Calculated properties

Compound & Symmetry & Case & Method & Remark & Result & expt. \\
\hline
At$_{2}$Br & - & atomically thin sheet & MS1 & - & E$_{vac}$ − E$_{CBM}$ 4.7 eV & - \\
zinc blende ZnS & - & - & r2SCAN meta-GGA & - & shear modulus G 36 GPa; Young's modulus of elasticity 93 GPa & shear modulus 32.3 GPa (sphalerite, isotropic polycrystal average), Young's modulus 74 GPa (polycrystal, standard CVD) \\
Sc$_{8}$C$_{3}$N & R-3m, No. 166 & neutral Sc vacancy defect (next to 2 C and 1 N), 24-atom supercell, referenced to the pure elements & PET-MAD-S 1.6 (machine-learned potential) & - & E$_{form}$ 3.4 eV & - \\
InPdPt$_{2}$ & I-4m2, No. 119 & - & r2SCAN meta-GGA & - & ε″ (interband, 0.5 eV) 42; ε″ (interband, 0.75 eV) 33; ε″ (interband, 1 eV) 27; ε″ (interband, 1.25 eV) 30; ε″ (interband, 1.5 eV) 34; ε″ (interband, 2 eV) 22 & - \\
Sc3AgC & I4/mcm & - & r2SCAN meta-GGA & - & ε″ (interband, 0.5 eV) 30; ε″ (interband, 0.75 eV) 16; ε″ (interband, 1 eV) 13; ε″ (interband, 1.25 eV) 11; ε″ (interband, 1.5 eV) 13; ε″ (interband, 2 eV) 15 & - \\
La$_{3}$As$_{2}$S & Immm, No. 71 & - & r2SCAN+rVV10 & - & shear modulus G 45.3 GPa; Young's modulus of elasticity 113 GPa; lateral contraction ratio ν 0.25; density 5.91 g/cm3; incompressibility K 76.5 GPa; A$_{U}$ 1.1 & - \\
ZnBa$_{2}$F$_{6}$ & P-3m1, No. 164 & uniaxial [0001] strain of -1.5% & r2SCAN meta-GGA & - & strain energy 0.901 meV atom⁻¹; uniaxial stress (tension positive) -1.335 GPa & - \\
Ga2AlB2As5 & Cm & +1% biaxial strain in the (010) plane, other dimensions held & DFT (PBEsol) & doubtful: the gap is so narrow that the bands may be inverted & electron band mass 0.32 m_0 & - \\